Calculated properties

* LuLi3Ag2 (C2/m): SOGGA unit-cell volume (12 atoms) 220.8 Å³
* Cs2RbWBr6 (Fm-3m): DFT-r2SCAN volume of the conventional unit cell (Z = 4) 1528 Å³
* Li3PO4 (Pnma, No. 62): DFT (LDA) volume of the unit cell (Z = 4) 303.1 Å³
* ScTaMoIr (F-43m, No. 216): MS-B86bl unit cell volume (Z = 4) 263.3 Å³, volume per atom 16.46 Å³
* Ni6Al5Ge (Cmmm, No. 65): MACE-MPA-0 (machine-learned potential) volume of the conventional unit cell 290.1 Å³, number of atoms in the cell 24, volume per atom 12.09 Å³
* SrFe2P4 (I4/mmm, No. 139): DFT-r2SCAN unit-cell volume (Z = 2) 233.1 Å³, volume per atom 16.65 Å³
* MgZnHg4Te6 (Cm, No. 8): DFT-r2SCAN conventional cell volume 814.7 Å³, number of formula units Z 2
* MnCdPI (P3m1, No. 156): DFT-PBE cell volume 94.81 Å³, number of atoms in the cell 4
* TiVF6 (P-31c): DFT-PBE unit cell volume 208.0 Å³, number of atoms in the cell 16
* Ca2FeO3Br (P4/nmm, No. 129): r2SCAN+U volume of the conventional unit cell 221.9 Å³, number of formula units Z 2
* Na2AuBi (Cmcm): DFT-r2SCAN unit cell volume (Z = 4) 427.8 Å³
* In2SeS (P-3m1, No. 164): r2SCAN+D3(BJ) conventional cell volume 223.3 Å³, number of atoms in the cell 8
* Ag2InAlO2Se2 (P1): DFT-HSE06 volume of the conventional unit cell (8 atoms) 159.2 Å³
* TiCrB4 (Pmma, No. 51): DFT-r2SCAN cell volume (Z = 2) 98.04 Å³
* TaVC2 (P4/mmm): DFT-PBEsol unit cell volume (Z = 1) 40.00 Å³, volume per atom 10.00 Å³
* MgZn2Te3 (P3m1, No. 156): DFT-PBEsol cell volume (Z = 1) 178.2 Å³
* Mg2Ru2Si (P4/mbm, No. 127): DFT-r2SCAN conventional cell volume 160.2 Å³, number of formula units Z 2, volume per atom 16.02 Å³
* CdZnW2O8 (P2, No. 3): SevenNet-0 (machine-learned potential) unit cell volume (12 atoms) 149.2 Å³, volume per atom 12.43 Å³
* CaHN (I4mm, No. 107): r2SCAN+D3(BJ) unit cell volume (6 atoms) 68.97 Å³, volume per atom 11.49 Å³
* RbBeP (P6_3/mmc, No. 194): DFT-PBEsol unit-cell volume 131.3 Å³, number of atoms in the cell 6, volume per atom 21.88 Å³
* SbAsV2O8 (P2): PET-MAD-S 1.6 (machine-learned potential) unit cell volume (12 atoms) 193.8 Å³
* K2ScInI6 (R3, No. 146): r2SCAN+rVV10 unit cell volume (hexagonal axes) 1286 Å³, number of formula units Z 3
* LaGaO3 (Imma, No. 74): PET-OMat-S (machine-learned potential) unit cell volume 244.1 Å³, number of formula units Z 4, volume per atom 12.21 Å³
* WC-type TaN: DFT-PBEsol unit cell volume 21.31 Å³, number of formula units Z 1, volume per atom 10.65 Å³
* Ni5Ga3 (Cmmm): DFT-PBE unit cell volume 191.7 Å³, number of formula units Z 2, volume per atom 11.98 Å³
* Cs2O (P-3m1, No. 164): r2SCAN+rVV10 unit cell volume (3 atoms) 97.32 Å³, volume per atom 32.44 Å³
* Co2Ag2CuIr (C2/m, No. 12): PET-OMat-S (machine-learned potential) volume of the unit cell 341.3 Å³, number of formula units Z 4
* Ta2Mn3Ru (P63/mmc): DFT-r2SCAN conventional cell volume 171.6 Å³, number of atoms in the cell 12
* KLa2MnO5 (Immm): DFT-r2SCAN conventional cell volume 276.0 Å³, number of formula units Z 2, volume per atom 15.33 Å³
* C12H4F4Cl2Se2 (P-1, No. 2): rVV10 unit cell volume (24 atoms) 318.0 Å³, volume per atom 13.25 Å³
* La7Ir5In6Ge3 (P-6, No. 174): DFT-r2SCAN unit cell volume (21 atoms) 510.1 Å³
* SbAlBP3 (Imm2, No. 44): DFT-PBEsol unit cell volume (Z = 2) 235.2 Å³